Computed values

Compound & Symmetry & Theory & Result \\
\hline
AlHg$_2$LiSe$_4$ & I-4, no. 82 & PET-MAD-S 1.6+D3(BJ) (machine-learned potential) & cell volume (16 atoms) 409.2 Å³ \\
ScSn2TaO6 & Amm2 & MACE-MPA-0 (machine-learned potential) & cell volume 290.1 Å³; number of atoms in the cell 20; volume per atom 14.50 Å³ \\
Ti$_3$TaSi$_4$ & Pmmm, no. 47 & DFT (r2SCAN) & cell volume (Z = 1) 118.5 Å³ \\
HfTiGe$_2$Si$_2$ & C2, no. 5 & PET-OMat-S (machine-learned potential) & cell volume 194.3 Å³; number of formula units Z 2 \\